First-principles data

When YCoAl5 in P4/mmm is calculated with PBEsol, the unit cell volume (7 atoms) is 118.0 Å³.
We ran r2SCAN on Cd2Se3Zn in Cmc2_1 and found that its conventional cell volume (Z = 4) is 640.1 Å³.
We ran r2SCAN on AlCu4Y in F-43m and found that its unit-cell volume is 352.1 Å³, its number of formula units Z is 4 and its volume per atom is 14.67 Å³.
When zirconium diselenide in R-3m is calculated with r2SCAN+D3(BJ)-ATM, the volume of the conventional unit cell (hexagonal axes, 9 atoms) is 238.3 Å³ and the volume per atom is 26.48 Å³.
When Ga2InPSb2 in P3m1 is calculated with PBEsol, the volume of the conventional unit cell is 165.3 Å³, the number of atoms in the cell is 6 and the volume per atom is 27.55 Å³.
When AlGaP2 in P-4m2 is calculated with PW91, the conventional cell volume is 84.21 Å³ and the number of atoms in the cell is 4.
We ran r2SCAN+rVV10 on Ba2Bi4GeS10 in P4_2/mbc and found that its volume of the unit cell (68 atoms) is 1756 Å³.
We ran OFR2 on CuLaSn in F-43m and found that its cell volume V is 295.6 Å³, its number of atoms in the cell is 12 and its volume per atom is 24.63 Å³.
When MnFe2Pd3 in Pmmm is calculated with MACE-MPA-0 (machine-learned potential), the cell volume is 86.31 Å³ and the number of formula units Z is 1.
We ran PBEsol on CdGeO6SnZn in R3 and found that its volume of the conventional unit cell (hexagonal axes) is 339.1 Å³, its number of atoms in the cell is 30 and its volume per atom is 11.30 Å³.
We ran r2SCAN on wurtzite ZnSe in P63mc and found that its cell volume V (Z = 2) is 91.12 Å³ and its volume per atom is 22.78 Å³.
We ran LDA on CdGe3Rh2 in Fmm2 and found that its unit cell volume is 384.4 Å³, its number of formula units Z is 4 and its volume per atom is 16.02 Å³.
When HfSi3C4 in R3m is calculated with PBEsol, the unit cell volume (hexagonal axes) is 278.7 Å³, the number of formula units Z is 3 and the volume per atom is 11.61 Å³.
When orthorhombic barium cerate in Pnma is calculated with r2SCAN, the volume of the unit cell is 343.0 Å³ and the number of atoms in the cell is 20.
We ran PBEsol on C4Hf5O in R-3m and found that its unit cell volume (hexagonal axes) is 365.0 Å³ and its number of formula units Z is 3.
When Cr2O8W in P-3m1 is calculated with r2SCAN+rVV10, the volume of the unit cell (11 atoms) is 147.8 Å³.